{"compound": "C2A (Ca2Al2O5)", "space_group": "Ima2", "system": "aluminum on the calcium site (Al_{Ca})", "method": "DD-RSH-CAM", "transition level above valence band (+1/-1) [eV]": 5.94, "transition level below conduction band (+1/-1) [eV]": 1.20}
{"compound": "o-hafnium(IV) oxide", "space_group": "Pca21", "system": "tantalum at the hafnium position neighboring lanthanum at the hafnium position (Ta_{Hf}–La_{Hf})", "method": "PBE0", "remark": "some electrons of La_Hf–Ta_Hf(-4) may be the host's own; La_Hf–Ta_Hf(-4) may not be converged", "transition level above valence band (-3/-4) [eV]": 5.88}
{"compound": "Ga2InTe3", "space_group": "C2/m", "system": "fluorine at the tellurium position (F_{Te}), Wyckoff site 4i, x = 0.47, y = 0, z = 0.68", "method": "HSE06 hybrid DFT", "transition level above valence band (+1/-1) [eV]": 0.71, "transition level below conduction band (+1/-1) [eV]": 0.91}
{"compound": "calcium dicarbide (CaC2)", "space_group": "I4/mmm", "system": "interstitial hydrogen atom (H_{i})", "method": "r²SCAN with HSE06 band edges", "transition level above valence band (+1/0) [eV]": 2.54, "transition level below conduction band (+1/0) [eV]": 0.07}
{"compound": "lead zirconate titanate 50/50 (Pb2ZrTiO6)", "space_group": "P4mm", "system": "cobalt at the zirconium position (Co_{Zr})", "method": "HSE06 hybrid DFT", "transition level above valence band (-1/-2) [eV]": 1.25, "transition level below conduction band (-1/-2) [eV]": 2.22}
{"compound": "Al4BaO7", "space_group": "Pnma", "system": "europium at the barium position (Eu_{Ba})", "method": "r²SCAN with HSE06 band edges", "transition level above valence band (+1/0) [eV]": 2.49, "transition level below conduction band (+1/0) [eV]": 3.54}
{"compound": "indium monophosphide (InP)", "system": "indium vacancy (V_{In})", "method": "r²SCAN+rVV10 with HSE06 band edges", "remark": "further charges may be stable", "transition level above valence band (+1/-3) [eV]": 1.03, "transition level below conduction band (+1/-3) [eV]": 0.39}
{"compound": "scandium(III) selenite (Sc2(SeO3)3)", "space_group": "P63/m", "system": "carbon at the oxygen position (C_{O}), Wyckoff site 12i, x = 0.17, y = 0.75, z = 0.58", "method": "r²SCAN with HSE06 band edges", "remark": "further charges may be stable", "transition level above valence band (-1/-2) [eV]": 3.80}